Crystal & Space group & Case & Method & Remark & Spectral width of the emission at T = 300 K (h⁺ capture, initial q = -2) [eV] \\
\hline
CaY2ZrO6 & No. 146 & point defect Co_Zr & r²SCAN with HSE06 band edges & further charges may be stable & 0.63 \\